DFT results

At the SevenNet-0 (machine-learned potential) level, tetragonal Pd8 Ta1 in I4/mmm, #139 shows a cell volume V (Z = 2) of 280.9 Å³.
At the r2SCAN+rVV10 level, orthorhombic Hf1 Mn2 O8 W1 in Cmmm, #65 (remark: not the ground state) shows a unit cell volume of 271.0 Å³, a number of formula units Z of 2 and a volume per atom of 11.29 Å³.
At the DFT-PBEsol level, monoclinic Cd1 Mg1 Se1 Te2 Zn1 in C2, #5 shows a cell volume (24 atoms) of 707.9 Å³.
According to PET-MAD-S 1.6 (machine-learned potential), orthorhombic Mo1 Pd2 in Immm, #71 has a conventional cell volume of 88.91 Å³ and a number of formula units Z of 2.
At the OFR2 level, tetragonal Mn1 Pd6 Ta1 in P4/mmm, #123 shows a unit cell volume (8 atoms) of 118.0 Å³.
According to PET-OMat-S+D3(BJ) (machine-learned potential), rhombohedral Ga1 S1 in R-3m, #166 has a unit cell volume (hexagonal axes) of 257.8 Å³, a number of formula units Z of 6 and a volume per atom of 21.48 Å³.
According to DFT (LDA), tetragonal Mg1 Na2 Sn1 Te4 in I-4, #82 has a volume of the conventional unit cell of 545.3 Å³ and a number of formula units Z of 2.
At the DFT (r2SCAN) level, tetragonal Ag1 Ba1 Ga1 Ge2 in I-4m2, #119 shows a conventional cell volume (Z = 2) of 228.8 Å³.
At the DFT (r2SCAN) level, tetragonal Bi4 Hg2 Si1 Sn1 in I-4, #82 shows a cell volume of 579.5 Å³ and a number of formula units Z of 2.
According to rev-vdW-DF2, trigonal C3 Ge1 Pb4 in P3m1, #156 has a cell volume V of 175.7 Å³, a number of atoms in the cell of 8 and a volume per atom of 21.96 Å³.
At the PBEsol+D3(BJ) level, rocksalt LiCl shows a unit cell volume of 124.3 Å³ and a number of formula units Z of 4.
According to HSEsol, ZrS2 in Pnnm has a unit-cell volume (6 atoms) of 131.7 Å³.